Computed values

DFT-r2SCAN predicts that monoclinic RuAsTe in P2₁/c, No. 14 (evaluated at temperature T = 600 K) has a lattice thermal conductivity of 11 W/m·K, a lattice contribution to thermal conductivity in the isotopically pure limit of 11 W/m·K, a lattice contribution to the thermal conductivity with 100 nm grains of 7.1 W/m·K, a phonon thermal diffusivity of 5.4 mm²/s, a ρc_v of 2.04 MJ/(m³ K) and a heat-capacity-weighted anharmonic linewidth (% of frequency) of 0.48. r2SCAN+U gives MnAl2O4 in Imma (at 600 K) a lattice thermal conductivity along the a axis of 7.0 W/m·K, a κL along b of 7.1 W/m·K and a lattice thermal conductivity along [001] of 7.1 W/m·K. r2SCAN+rVV10 gives hexagonal KZnAs in P6₃/mmc, No. 194 (evaluated at temperature T = 600 K) a lattice thermal conductivity of 2.0 W/m·K, a lattice contribution to thermal conductivity in the isotopically pure limit of 2.0 W/m·K, a lattice contribution to the thermal conductivity with 100 nm grains of 1.6 W/m·K, a phonon thermal diffusivity of 1.2 mm²/s, a ρc_v of 1.59 MJ/(m³ K) and a heat-capacity-weighted anharmonic linewidth (% of frequency) of 5.1. r2SCAN+U gives orthorhombic nickel(III) phosphate in Pnma, No. 62 (evaluated at temperature T = 600 K) a lattice thermal conductivity along the a axis of 3.4 W/m·K, a κL along b of 3.7 W/m·K and a lattice thermal conductivity along [001] of 3.7 W/m·K. DFT-r2SCAN predicts that tetragonal NbSiO₄ in I4₁/amd, No. 141 (evaluated at temperature T = 600 K) has a lattice thermal conductivity along the a axis of 8.4 W/m·K, a κL along b of 8.4 W/m·K and a lattice thermal conductivity along [001] of 13 W/m·K. r2SCAN+U predicts that monoclinic CsMnGa₂(PO₄)₃·2H₂O in C2/c, No. 15 (evaluated at temperature T = 300 K) has a lattice thermal conductivity along the a axis of 1.7 W/m·K, a κL along b of 1.6 W/m·K and a lattice thermal conductivity along [001] of 2.1 W/m·K. r2SCAN+rVV10 gives monoclinic TaOI₂ in C2/m, No. 12 (evaluated at temperature T = 600 K) a lattice thermal conductivity of 5.8 W/m·K, a lattice contribution to thermal conductivity in the isotopically pure limit of 5.8 W/m·K, a lattice contribution to the thermal conductivity with 100 nm grains of 4.6 W/m·K, a phonon thermal diffusivity of 3.8 mm²/s, a ρc_v of 1.50 MJ/(m³ K) and a heat-capacity-weighted anharmonic linewidth (% of frequency) of 2.8. r2SCAN+U predicts that Ni2Mn3O8 in C2/m (at 300 K) has a lattice thermal conductivity of 28 W/m·K, a lattice contribution to thermal conductivity in the isotopically pure limit of 28 W/m·K, a lattice contribution to the thermal conductivity with 100 nm grains of 13 W/m·K, a phonon thermal diffusivity of 9.4 mm²/s, a ρc_v of 2.96 MJ/(m³ K) and a heat-capacity-weighted anharmonic linewidth (% of frequency) of 0.81.